DFT results

Compound	Symmetry	Case	Functional	Remark	Result
Bi2Se3(0001) [R-3m] covered by Ti3B4(001) [Immm]	-	-	r2SCAN+rVV10	this method failed a lab check: work of separation	work of separation 2.18 J/m²
Sc4As3S	Cmmm	-	r2SCAN	without LO-TO splitting	highest zone-center phonon frequency 288 cm-1
LuV0.875Ni0.125O3	Pnma	random alloy	r2SCAN+U	-	mixing energy -24.1 meV/atom; interaction parameter -1.102 eV per shared site; net spin moment 0.38 μB/atom; density 8.41 g/cm³; volume above Vegard's law 0.0 %
C7H6AgF3N4O3S	P21	-	r2SCAN+rVV10	-	mean Bader basin volume (Ag) 23.3 Å³; mean Bader basin volume (C) 8.7 Å³; mean Bader basin volume (O) 18.4 Å³; mean Bader basin volume (N) 12.3 Å³; mean Bader basin volume (H) 4.7 Å³; mean Bader basin volume (S) 4.7 Å³